First-principles data

At the optB86b-vdW level, hcp technetium (space group P6₃/mmc) shows a unit-cell volume (2 atoms) of 28.46 Å³.
According to MACE-MPA-0 (machine-learned potential), CoCuRu (space group P3m1) has a unit cell volume (Z = 1) of 37.36 Å³.
At the r²SCAN+rVV10 level, chromium selenide bromide (space group Pmmn) shows a unit-cell volume of 141.7 Å³ and a number of atoms in the cell of 6.
At the revPBE+D3 level, fcc palladium shows a cell volume V of 57.76 Å³ and a number of atoms in the cell of 4.
At the PET-OMAD-S (machine-learned potential) level, B19 PtTi (space group Pmma) shows a volume of the conventional unit cell (4 atoms) of 60.26 Å³ and a volume per atom of 15.07 Å³.
According to DFT (PBE), cesium strontium iodide (space group Pm3̄m) has a unit cell volume of 271.8 Å³, a number of atoms in the cell of 5 and a volume per atom of 54.36 Å³.
At the r2SCAN meta-GGA level, Cs₃FPt (space group Cmcm) shows a conventional cell volume of 703.0 Å³, a number of atoms in the cell of 20 and a volume per atom of 35.15 Å³.
At the r2SCAN meta-GGA level, S₂SnTa (space group P6̄m2) shows a volume of the unit cell of 84.00 Å³ and a number of formula units Z of 1.
According to r2SCAN meta-GGA, MnPd₅ (space group Cmmm) has a cell volume (Z = 2) of 178.5 Å³.
At the r2SCAN meta-GGA level, Be₃Cu₂Mg (space group P6/mmm) shows a cell volume of 67.98 Å³ and a number of atoms in the cell of 6.
At the r²SCAN+rVV10 level, Ag₂CsS₃SeV (space group Pna2₁) shows a volume of the unit cell (Z = 4) of 862.1 Å³ and a volume per atom of 26.94 Å³.
According to DFT (PBEsol), Se₂SnTa (space group P6̄m2) has a conventional cell volume (4 atoms) of 91.53 Å³.
According to DFT (PBEsol), Au₂BaSeSnTe₃ (space group P1) has a unit-cell volume (8 atoms) of 253.4 Å³.
At the DFT (PBE) level, BaCaDy₂SSe₄ (space group Cmcm) shows a volume of the conventional unit cell of 1014 Å³, a number of atoms in the cell of 36 and a volume per atom of 28.18 Å³.
According to DFT (PBEsol), STe₂Zn₃ (space group P3m1) has a cell volume (Z = 2) of 299.6 Å³.
According to vdW-DF-C09, Cd₂SSe₂TeZn₂ (space group Amm2) has a volume of the conventional unit cell of 419.5 Å³ and a number of atoms in the cell of 16.
According to MACE-MPA-0 (machine-learned potential), C₂GeSi₃ (space group P2₁) has a volume of the conventional unit cell of 160.6 Å³, a number of formula units Z of 2 and a volume per atom of 13.39 Å³.
At the PET-OMAD-S (machine-learned potential) level, AlAs₅Ga₂Tl₂ (space group R3m) shows a volume of the unit cell (hexagonal axes) of 770.2 Å³ and a number of formula units Z of 3.
According to r2SCAN meta-GGA, silicon(IV) oxide (space group C2) has a volume of the conventional unit cell of 357.4 Å³, a number of atoms in the cell of 24 and a volume per atom of 14.89 Å³.
According to DFT (PBEsol), Ag₃F₇Hf (space group Cm) has a unit cell volume of 319.3 Å³ and a number of formula units Z of 2.
According to r2SCAN meta-GGA, C₄Hf₂Nb₃Sn₂ (space group P3̄m1) has a unit-cell volume (11 atoms) of 165.7 Å³ and a volume per atom of 15.06 Å³.
According to revPBE, ThSi2-type BaGe2 (space group I41/amd) has a unit cell volume of 354.2 Å³, a number of formula units Z of 4 and a volume per atom of 29.52 Å³.
According to r²SCAN+rVV10, C₁₃H₁₅NO₅S (space group P1̄) has a volume of the conventional unit cell of 644.7 Å³, a number of formula units Z of 2 and a volume per atom of 9.210 Å³.
At the LAK level, FeLuO₆Sr₂ (space group Fm3̄m) (remark: not the ground state) shows a unit cell volume of 521.1 Å³ and a number of atoms in the cell of 40.
At the r2SCAN meta-GGA level, FrH₂Pd (space group Cmcm) shows a unit-cell volume (16 atoms) of 373.1 Å³ and a volume per atom of 23.32 Å³.
According to PET-OMAD-S (machine-learned potential), CuIn (space group R-3m) has a unit cell volume (hexagonal axes, 6 atoms) of 103.7 Å³.
According to r²SCAN+rVV10, Hf₃N₂O₃ (space group Cmcm) has a volume of the unit cell of 443.4 Å³, a number of formula units Z of 4 and a volume per atom of 13.86 Å³.
At the r²SCAN+rVV10 level, Rb2GeS3 (space group C2/m) shows a unit cell volume of 777.6 Å³ and a number of atoms in the cell of 24.
According to r2SCAN meta-GGA, CrB-type calcium monosilicide (space group Cmcm) has a unit cell volume (Z = 4) of 189.6 Å³.
According to r²SCAN+D4, C₃H₂N₂Cl₄ (space group Cm) has a cell volume V of 389.4 Å³ and a number of atoms in the cell of 22.
According to MS1, TiW6Al (space group R-3m) has a unit cell volume (hexagonal axes, 24 atoms) of 372.1 Å³ and a volume per atom of 15.51 Å³.
According to r²SCAN+rVV10, CaCl₆CsTm (space group P312) has a unit cell volume of 313.1 Å³ and a number of formula units Z of 1.